Simulation summary

When rhombohedral Ge<sub>8</sub>Si<sub>7</sub>C (R3m, no. 160) is calculated with PET-OMat-S (machine-learned potential), the volume of the conventional unit cell (hexagonal axes) is 997.7 Å³, the number of formula units Z is 3 and the volume per atom is 20.79 Å³.

When monoclinic CaMg<sub>3</sub>Zn (P2<sub>1</sub>/m, no. 11) is calculated with MACE-MPA-0 (machine-learned potential), the volume of the conventional unit cell is 246.3 Å³ and the number of atoms in the cell is 10.

We ran DFT (LDA) on zinc monoselenide and found that its volume of the conventional unit cell (Z = 4) is 178.4 Å³.

When Ge7Sn (P-43m) is calculated with GFN1-xTB (tight binding), the volume of the conventional unit cell is 201.4 Å³ and the number of formula units Z is 1.